| crystal | space group | functional | remark | result |
|---|---|---|---|---|
| Ta2CN | I41/amd | MACE-MPA-0 (machine-learned potential) | - | unit-cell volume (Z = 4) 178.5 Å³ |
| alpha-Al | - | revPBE | - | unit-cell volume 65.38 Å³; number of atoms in the cell 4 |
| Ac3Te2Se2 | I213 | r2SCAN+rVV10 | - | unit-cell volume (28 atoms) 900.8 Å³ |
| Ca2CrRhO6 | P21/c | r2SCAN+U | - | unit-cell volume (Z = 2) 218.2 Å³ |
| Ag3TlZrS4 | P-43m | r2SCAN | - | unit-cell volume 246.3 Å³; number of formula units Z 1 |
| ZrTiMo2N4 | Pmmm | PBEsol | - | unit-cell volume 81.42 Å³; number of atoms in the cell 8; volume per atom 10.18 Å³ |
| Mg3Ir | P63/mmc | r2SCAN | - | unit-cell volume 146.6 Å³; number of atoms in the cell 8; volume per atom 18.32 Å³ |
| PtAlSn | F-43m | PET-OMAD-S (machine-learned potential) | - | unit-cell volume (Z = 4) 232.9 Å³; volume per atom 19.41 Å³ |
| Zr2PdN | P63/mmc | PBEsol | - | unit-cell volume (Z = 2) 122.5 Å³ |
| Sr2SnPbH12 | R-3 | PBEsol | - | unit-cell volume (hexagonal axes) 531.3 Å³; number of atoms in the cell 48 |
| SrCu2Te2 | P-3m1 | r2SCAN | - | unit-cell volume (Z = 1) 127.4 Å³; volume per atom 25.49 Å³ |
| BaCd4La | F-43m | r2SCAN | - | unit-cell volume 670.4 Å³; number of atoms in the cell 24; volume per atom 27.93 Å³ |
| ZrTaO4 | P21/c | r2SCAN | - | unit-cell volume 147.9 Å³; number of atoms in the cell 12; volume per atom 12.33 Å³ |
| Y2CoTi2N5 | Cm | r2SCAN | - | unit-cell volume 225.8 Å³; number of atoms in the cell 20 |
| W2CrSi2C5 | P3m1 | HSE06 | - | unit-cell volume (10 atoms) 115.0 Å³ |
| Hf2NbAg | P4/mmm | SevenNet-l3i5 (machine-learned potential) | doubtful: it relaxed to a cell whose proportions differ from the given one's by over 8% | unit-cell volume (4 atoms) 80.33 Å³ |